DFT results

- Si, Au_Si-Al_Si complex: HSE binding energy (positive if they attract) (Al_Si(-1) + Au_Si(+1) + h⁺ → Al_Si–Au_Si(+1)) 1.32 eV, binding energy (positive if they attract) (Al_Si(-1) + Au_Si(+1) → Al_Si–Au_Si(0)) 1.17 eV, binding energy (positive if they attract) (Al_Si(-1) + Au_Si(0) → Al_Si–Au_Si(-1)) 0.76 eV, binding energy (positive if they attract) (Al_Si(-1) + Au_Si(-1) → Al_Si–Au_Si(-2)) 0.46 eV
- TaN [P-62m], (0001) biaxial strain, ε = +0.8%: r²SCAN lowest optical phonon at the zone centre (negative if imaginary) 147.8 cm⁻¹
- RbMgAlCl6 [P-31c]: r²SCAN+rVV10 quadrupole coupling size (Mg) 1.10 MHz, highest NQR line (Mg) 0.329 MHz, field gradient Vzz (Al) -0.08 ×10²¹ V/m², field gradient's asymmetry (Al) 0.00, quadrupole coupling size (Al) 0.283 MHz, highest NQR line (Al) 0.085 MHz
- Sr3Sc2O6 [I4/mmm]: r²SCAN energy above hull 35 meV/atom, cohesive energy 6.14 eV/atom, density 4.51 g/cm³
- pyrite CoS2, neutral V_S defect, μ_S at the S-rich limit: r²SCAN defect formation energy 1.53 eV
- α-ZrCr2: BEEF-vdW spin moment of Cr 0.00 μB
- film of As2Te3(001) on ZnGeN2(010): r²SCAN+rVV10 work of separation 0.728 J/m², shortest distance across 1.87 Å, interface dipole -0.771 eV
- In4I3Cl [Cmmm]: r²SCAN+rVV10 shifted to the HSE06 gap refractive index at long wavelengths 2.66, electronic permittivity 7.05, refractive index at 589 nm 3.08, birefringence at long wavelengths 0.027, birefringence at 589 nm 0.038, onset of direct absorption at 1 per μm 1.64 eV